Simulation summary

## Ti3Mo2Ga (P4/mmm)
r2SCAN results
remark: metallic, and in good metals electrons carry most of the heat
bulk-to-shear modulus ratio: 4.11
longitudinal sound velocity vL: 5.41 km/s
shear wave velocity: 2.32 km/s
mean acoustic wave velocity: 2.62 km/s
characteristic Debye temperature Θ: 311 K
κph,min: 0.89 W/(m K)

## NiGeO₃(201) (Pmma), terminated by O over O and O
r2SCAN+U results
local moment on the nickel atoms nearest the surface: 1.69 Bohr magnetons

## GeSi4As (R-3m)
r2SCAN+rVV10 results
mean atomic volume: 20.6 Å³/atom

## RhZn2Al6 (P-62m)
r2SCAN results
formation energy per atom: -0.24 eV atom⁻¹

## MgAg2GeO4 (I-4)
optB88-vdW results
conduction-band effective mass: 0.27 m0

## Sc₂GeI₂ (R3̄m)
r2SCAN+rVV10 results
modulus of elasticity in shear: 19 GPa
Young's modulus: 47 GPa

## MgSn3Te4 (Pm-3m), (100) surface
r2SCAN+rVV10 results
specific surface energy: 0.36 J/m2

## SmMn₄Co₈ (I4/mmm)
r2SCAN results
occupation n_5d per Sm atom: 2.5
occupied Sm 5d band center relative to the Fermi level: -2.47 eV
occupation n_3d per Mn atom: 5.8
occupied Mn 3d band center relative to the Fermi level: -2.07 eV
occupation n_3d per Co atom: 7.7
occupied Co 3d band center relative to the Fermi level: -2.50 eV